{"formula": "silicon carbide", "sg": "P3m1, trigonal", "case": "biaxially strained by +2% in the (11-20) plane", "xc": "optB88-vdW", "electron effective mass m* [m₀]": 0.37, "measured": "unstrained SiC (phase not stated): electron mass 0.6 m_e (mean value)"}
{"formula": "InMg14Sc", "sg": "P4/mmm, tetragonal", "xc": "DFT-r2SCAN", "volume-normalized absorption cross section of a small nanosphere in water (400–700 nm) [μm²/μm³]": 7.9, "volume-normalized absorption cross section of a small nanosphere in water (700–1350 nm) [μm²/μm³]": 1.6}
{"formula": "Mo4Gd4O11", "sg": "Pbam, orthorhombic", "xc": "r2SCAN+U", "incompressibility [GPa]": 132}
{"formula": "Pnma PtSi(101) on R-3m GaGeTe(0001)", "xc": "r2SCAN+rVV10 with HSE06 band edges", "remark": "this method failed a lab check: a barrier's change between two metals on one substrate", "electron Schottky barrier [eV]": 0.367, "hole Schottky barrier [eV]": 0.437}
{"formula": "NiZnLa2O6", "sg": "R-3, rhombohedral", "xc": "r2SCAN+U", "cell volume per atom [Å3/atom]": 12}
{"formula": "NiC8H12S4", "sg": "P-1, triclinic", "xc": "r2SCAN+rVV10", "hull distance [meV per atom]": 99, "crystal binding energy relative to isolated atoms [eV/atom]": 4.39, "ρ_calc [g/cm^3]": 1.81}
{"formula": "Ni3U3Sb4", "sg": "I-43d, cubic", "xc": "DFT-r2SCAN", "remark": "the magnetic order is undecided", "largest local moment [Bohr magnetons]": 2.07, "volume magnetization μ0M [T]": 0.00}
{"formula": "VCrSe4", "sg": "P2/m, monoclinic", "xc": "r2SCAN+rVV10", "electric field gradient Vzz at Cr [×10²¹ V/m²]": -2.09, "EFG asymmetry parameter η at the Cr site": 0.75, "Cr quadrupolar coupling constant CQ (absolute value) [MHz]": 7.58, "position of the highest-frequency peak in the chromium NQR spectrum [MHz]": 4.13, "electric field gradient Vzz at V [×10²¹ V/m²]": 2.50, "EFG asymmetry parameter η at the V site": 0.69}
{"formula": "FrRhS2O8", "sg": "P-1, triclinic", "xc": "DFT-r2SCAN", "E(VB) − E(VB−1) [eV]": 0.30}
{"formula": "AlGaS3", "sg": "Cc, monoclinic", "xc": "DFT-r2SCAN", "remark": "signs depend on the cell's orientation", "Pockels tensor component r33 (electronic part) [pm/V]": -0.67, "Pockels tensor component r13 (electronic part) [pm/V]": 0.87, "Pockels tensor component r42 (electronic part) [pm/V]": 0.74, "Pockels tensor component r23 (electronic part) [pm/V]": 0.76, "Pockels tensor component r51 (electronic part) [pm/V]": 0.87, "Pockels tensor component r11 (electronic part) [pm/V]": 0.93}
{"formula": "Lu (0001) (P63/mmc) on MoS2 (0001) (P63/mmc)", "xc": "r2SCAN+rVV10", "remark": "this method failed a lab check: work of separation", "separation work [J/m²]": 1.87}
{"formula": "YBiSc2B4O12", "sg": "R-3, rhombohedral", "xc": "DFT-r2SCAN", "ρ_calc [g/cm^3]": 4.64, "decomposition energy ΔEd (compound minus competing phases) [meV per atom]": 5, "crystal binding energy relative to isolated atoms [eV/atom]": 6.64}
{"formula": "amorphous In19Si17Se64", "xc": "r2SCAN+rVV10", "remark": "a learned potential made the glass; this method failed its lab check; its conductivities tend to be low", "κ at 300 K in the Allen-Feldman model [W/(m K)]": 0.161, "thermal diffusivity α at 300 K [mm²/s]": 0.126}
{"formula": "Na2NpSnSe4", "sg": "P2/m", "xc": "r2SCAN+rVV10", "crystal binding energy relative to isolated atoms [eV/atom]": 3.95, "ρ_calc [g/cm^3]": 5.70, "formation energy with SOC [eV/atom]": -1.261}
{"formula": "phenacite (beryllium silicate)", "case": "positive charge carriers (holes)", "xc": "r2SCAN with spin–orbit coupling", "peak τ-scaled power factor σS²/τ at 300 K [×10¹⁰ W/(m K² s)]": 16, "peak τ-scaled power factor σS²/τ at 600 K [×10¹⁰ W/(m K² s)]": 27, "peak τ-scaled power factor σS²/τ at 900 K [×10¹⁰ W/(m K² s)]": 32}
{"formula": "C6H8KNO4", "sg": "C2/c", "xc": "r2SCAN+rVV10", "in-plane me* [m₀]": 9.2, "electron effective mass mn* (density of states) [m₀]": 14, "conduction band effective density of states Nc at 300 K [per cm³]": 1.3e+21, "energy separation to the next conduction band [eV]": 0.00, "hole effective mass [m₀]": 41, "effective hole mass in the layer plane [m₀]": 36}